First-principles data

crystal; space group; method; remark; result
Sr2YScAg2Se6; Cm; DFT (r2SCAN); -; cell volume (Z = 2) 609.9 Å³
Pb3C2Ge; I-4m2; DFT-PBE; -; cell volume (12 atoms) 284.9 Å³
CaTlSbCl6; P312; DFT (r2SCAN); -; cell volume (Z = 1) 292.4 Å³
WRhCoCu; F-43m; DFT (r2SCAN); doubtful; "cell volume 210.7 Å³; number of formula units Z 4"
CaTiPt2Al; I-4m2; DFT (r2SCAN); -; "cell volume 192.6 Å³; number of atoms in the cell 10"
YPd2Ga; Fm-3m; DFT-PBEsol; -; "cell volume (Z = 4) 277.9 Å³; volume per atom 17.37 Å³"
Mn3Ge5; P-4n2; DFT (r2SCAN); -; cell volume (Z = 4) 481.6 Å³
HfMoS3Te; P3m1; optPBE-vdW; -; "cell volume 135.2 Å³; number of atoms in the cell 6; volume per atom 22.54 Å³"
TaGe2Sb; R3m; RPBE; -; "cell volume (hexagonal axes) 261.5 Å³; number of atoms in the cell 12"
α-MoO3; -; DFT-PBEsol; -; "cell volume (Z = 4) 208.2 Å³; volume per atom 13.01 Å³"
ZnCN2; I-42d; r2SCAN+D4; -; "cell volume 411.5 Å³; number of atoms in the cell 32; volume per atom 12.86 Å³"
rocksalt CrC; -; SevenNet-l3i5 (machine-learned potential); -; cell volume (8 atoms) 69.16 Å³